Simulation summary

1. w-BN (P63mc), S on N's site, in the growth that favours it most: r2SCAN with HSE06 band edges formation energy with Fermi level at valence band top (charge +1) 1.72 eV, formation energy with Fermi level at valence band top (charge -1) 13.33 eV
2. Ba2N (P-3m1): r2SCAN+rVV10 barrier to sliding 0.14 meV/Å², barrier to sliding, at the harder gap if there are two 0.16 meV/Å²
3. zinc selenide (ZnSe), Al_Zn–In_Zn: HSE06 hybrid DFT transition level above valence band (+2/0) 2.19 eV, transition level below conduction band (+2/0) 0.23 eV
4. Sn0.5Mo0.5O2 (P42/mnm), random solid solution: r2SCAN+U mean nearest neighbour distances (Mo–O) 2.04 Å, mean nearest neighbour distances (Sn–O) 2.06 Å
5. CsMn4S8 (R-3m): r2SCAN+rVV10 mean Bader charge (Cs) 0.87 e, mean Bader charge (Mn) 1.34 e, mean Bader charge (S) -0.78 e
6. ordered Mg0.875Hg0.125O (Cmmm): EV93 mean electronic relative permittivity 3.765, long-wavelength refractive index (mean over directions) 1.940
7. calcium zinc tin oxide Ca2ZnSnO5 (Cmc21): r2SCAN meta-GGA density 5.03 g/cm³
8. silver aluminum sulfide (AgAlS2) (R-3m): PET-MAD-S 1.6 (machine-learned potential) energy relative to the I-42d structure 58.60 meV/atom
9. silver magnesium gallium selenide AgMgGaSe3 (Cm): r2SCAN+rVV10 highest mode slope 9.2 cm-1/GPa, highest mode Gruneisen parameter 1.65, least Gruneisen parameter of modes from 50 cm-1 -1.5, bulk modulus 56 GPa
10. Sb(0001) grown on HgF2(111), lattice match 3: r2SCAN+rVV10 shortest distance across 2.01 Å, interface dipole -1.55 eV
11. theta-copper dialuminide, isolated Co solute atom: r2SCAN meta-GGA (remark: it replaces Cu) heat of solution at saturation 0.74 eV, change of volume -3.4 Å³ per solute atom
12. Li2CsCl3 (Immm): PET-MAD-S 1.6 (machine-learned potential) formation energy -2.15 eV per atom
13. barium zinc hafnium oxide BaZn2Hf2O7 (I4/mmm): r2SCAN meta-GGA nearest neighbours (Hf–O) 2.06 Å, nearest neighbours (Zn–O) 2.10 Å, nearest neighbours (Ba–O) 2.95 Å
14. gamma-Ti3O5 (C2/c), +4.5% shear strain between [010] and [100]: GGA-PBEsol (remark: doubtful: the average over energy may be far from the value at the Fermi level itself, and can even change the other way) density of states within about 0.4 eV of the Fermi level 0.695 states/eV per atom
15. K3SbO (Cm): G0W0 with spin-orbit coupling calculated band gap 2.08 eV
16. Zn4SiS6 (Cc): r2SCAN shifted to the HSE06 gap onset of direct absorption at 1 per μm 3.18 eV, calculated onset above band gap 0.32 eV, onset of direct absorption at 10 per μm 4.67 eV, direct absorption at 589 nm 0.00 per μm, efficiency of an ideal solar cell 0.5 μm thick by direct absorption 3.3 %
17. tantalum tungsten oxide Ta2WO8 (Cm), +0.75% biaxial strain in the (001) plane: HSE06 hybrid DFT calculated band gap 2.97 eV
18. Mg4Sc4ZnAg intermetallic (Cmmm): HSE06 hybrid DFT density of states within about 0.2 eV of the Fermi level 0.543 states/eV per atom, shear modulus (Hill average) 33.71 GPa, Young's modulus (Hill average) 84.12 GPa, Poisson's ratio (Hill average) 0.248, longitudinal speed of sound in a polycrystal 5.421 km/s, transverse speed of sound in a polycrystal 3.139 km/s
19. magnesium vanadium oxide Mg2VO3 (Immm): PBEsol+SOC net magnetic moment 0.00 μB per atom
20. 2H-VSe2 (P63/mmc): r2SCAN+rVV10 net magnetic moment 0.00 μB per atom
21. calcium tin sulfide Ca2SnS4 (Cmmm): r2SCAN+rVV10 energy above hull 31 meV/atom, cohesive energy 4.50 eV/atom, density 3.12 g/cm³, formation energy with spin-orbit coupling -1.611 eV/atom [expt.: Ca2SnS4 (orthorhombic, Pnma): density = 2.9256 g/cm³ (calculated from X-ray cell)]
22. Ca2AgCoN2 (Pmmm): r2SCAN meta-GGA net magnetic moment 0.00 μB per atom
23. calcium selenate (CaSeO4) (I41/a), point defect S_O: HSE06 hybrid DFT transition level above valence band (+4/+3) 1.90 eV, transition level below conduction band (+4/+3) 3.88 eV
24. iron iridium germanide FeIr2Ge4 (C2/m): r2SCAN meta-GGA sizes of spin moments (with spin-orbit coupling, Fe) 2.30 μB
25. La2MgCoBi intermetallic (P4/mmm): r2SCAN+rVV10 (remark: metallic, and in good metals electrons carry most of the heat) bulk over shear modulus 1.62, longitudinal sound speed 3.83 km/s, transverse sound speed 2.23 km/s, mean sound speed 2.47 km/s, Debye temperature 247 K, minimum lattice thermal conductivity 0.52 W/(m K)
26. zirconium trisulfide (ZrS3) (P21/m), -3.6% biaxial strain in the (001) plane: HSE06+D3(BJ) calculated smallest direct gap 1.529 eV [expt.: unstrained ZrS3 (ZrSe3 type, P21/m): smallest direct gap = 2.57 eV (single crystal, E perpendicular to b, optical absorption)]
27. a-Al0.5Ho0.5O1.29N0.14 deposited on 4H-SiC: dielectric-dependent PBE0 (remark: a learned potential made the glass; 4f levels left out) calculated insulator gap 5.314 eV
28. BiIn2SbO8 (Cmmm): r2SCAN meta-GGA energy above hull 31 meV/atom, cohesive energy 4.20 eV/atom, density 7.43 g/cm³, formation energy with spin-orbit coupling -1.456 eV/atom
29. NaTbF4 (I41/amd): r2SCAN meta-GGA electrons per atom (filled shells, Tb 5d) 1.0, band centre from the valence band top (filled shells, Tb 5d) -2.30 eV, electrons per atom (filled shells, F 2p) 5.6, band centre from the valence band top (filled shells, F 2p) -1.39 eV
30. strontium gold tin silicide SrAuSn2Si (I4mm): GGA-PBEsol lowest optical phonon at the zone centre (negative if imaginary) 64.93 cm⁻¹
31. In4Sb3P (Pmm2): r2SCAN+rVV10 permittivity at 633 nm (ε1) 16, permittivity at 633 nm (ε2) 12
32. ScHfIrCu (F-43m), (110) surface, 9.1 Å film: HSE06 hybrid DFT (remark: doubtful: it includes the strain energy of another functional's geometry) surface energy 1.61 J/m²